r²SCAN+rVV10 gives LaAuSb$_2$(001) [#129] (terminated by a half-occupied layer of Sb, with La beneath) a tensile surface stress τ averaged over in-plane directions of -0.6 N/m.
r²SCAN+U gives Y$_2$VO$_5$(001) [#15] (YO-terminated, with O beneath) a tensile surface stress τ averaged over in-plane directions of 0.2 N/m.
DFT (r2SCAN) predicts that Ti$_8$PdZn$_3$(100) [#123] (terminated by a half-occupied layer of Ti$_4$Zn$_2$, with Ti$_4$PdZn beneath) has a tensile surface stress τ averaged over in-plane directions of 3.2 N/m.
DFT (r2SCAN) gives the (110) surface of Ca2(C2O4)Cl2·2H2O [C2/m] (ending in Ca over OH) a tensile surface stress τ averaged over in-plane directions of 0.4 N/m.
DFT (r2SCAN) predicts that Zr$_2$CO(0001) [#166] (terminated by a half-occupied layer of O, with Zr beneath) has a tensile surface stress τ averaged over in-plane directions of 0.8 N/m.
r²SCAN+rVV10 gives Bi$_3$S$_4$(40$\bar{1}$) [#12] (terminated by a half-occupied layer of Bi, with S beneath) a tensile surface stress τ averaged over in-plane directions of 0.6 N/m.
DFT (r2SCAN) gives Ca$_2$Hf$_7$O$_{16}$(11$\bar{2}$3) [#148] (terminated by 5 O, with 3 O beneath) a tensile surface stress τ averaged over in-plane directions of 4.4 N/m.
DFT (r2SCAN) gives ScAu$_2$(001) [#139] (Au-terminated, with Sc beneath) a tensile surface stress τ averaged over in-plane directions of 1.9 N/m.
DFT (r2SCAN) gives the (110) surface of V5CrSi2 [P-4m2] (ending in half a plane of Si over 2 V) a tensile surface stress τ averaged over in-plane directions of 1.8 N/m.
DFT (r2SCAN) predicts that the (110) surface of NiAsSe [P213] (ending in half a plane of Se over Ni2AsSe) has a tensile surface stress τ averaged over in-plane directions of 1.0 N/m.
r²SCAN+rVV10 predicts that CaMnBi$_2$(102) [#129] (MnBi-terminated, with Ca beneath) has a tensile surface stress τ averaged over in-plane directions of 0.7 N/m.
DFT (r2SCAN) gives the (011) surface of Sr3In11 [Immm] (ending in half a plane of In over In and Sr) a tensile surface stress τ averaged over in-plane directions of 1.0 N/m.
DFT (r2SCAN) gives the (131) surface of Y6S5 [C2/m] (ending in Y6S5 over Y6S5) a tensile surface stress τ averaged over in-plane directions of 1.5 N/m.
DFT (r2SCAN) predicts that LiErSe$_2$(10$\bar{1}$7) [#166] (terminated by a half-occupied layer of Li, with Se beneath) (remark: 4f levels left out) has a tensile surface stress τ averaged over in-plane directions of 0.3 N/m.
DFT (r2SCAN) predicts that Nd$_2$Ni$_2$Al(101) [#71] (terminated by a half-occupied layer of Ni, with Nd beneath) has a tensile surface stress τ averaged over in-plane directions of 0.8 N/m.
DFT (r2SCAN) gives ordered Mg$_{0.5}$Zn$_{0.5}$S(010) [#33] (MgZnS$_2$-terminated, with MgZnS$_2$, pattern: 2 of 2 that end so beneath) a tensile surface stress τ averaged over in-plane directions of 0.2 N/m.
DFT (r2SCAN) gives BaAg$_2$(10$\bar{1}$0) [#191] (Ag-terminated, with Ba beneath) a tensile surface stress τ averaged over in-plane directions of 0.4 N/m.
DFT (r2SCAN) gives the (001) surface of LaAu2Si2 [I4/mmm] (ending in half a plane of Au over Si) a tensile surface stress τ averaged over in-plane directions of -0.1 N/m.
DFT (r2SCAN) predicts that NbNi$_3$(010) [#59] (terminated by a half-occupied layer of Ni, with NbNi beneath) has a tensile surface stress τ averaged over in-plane directions of 2.3 N/m.
DFT (r2SCAN) predicts that HfRh$_4$Al$_3$(10$\bar{1}$1) [#166] (terminated by a half-occupied layer of Al, with Rh and Al beneath) has a tensile surface stress τ averaged over in-plane directions of 2.2 N/m.
DFT (r2SCAN) predicts that SrRh$_2$Ge$_2$(103) [#139] (Rh-terminated, with Ge beneath) has a tensile surface stress τ averaged over in-plane directions of -0.3 N/m.
DFT (r2SCAN) gives the (001) surface of Sr2Al [C2/m] (ending in Sr over Sr and Al) a tensile surface stress τ averaged over in-plane directions of 0.4 N/m.
DFT (r2SCAN) gives Ti$_3$TaN(110) [#221] (terminated by a half-occupied layer of Ti, with TiTaN beneath) a tensile surface stress τ averaged over in-plane directions of 1.3 N/m.
DFT (r2SCAN) predicts that SrCaZnIn(110) [#216] (SrCaZnIn-terminated, with SrCaZnIn beneath) has a tensile surface stress τ averaged over in-plane directions of 0.9 N/m.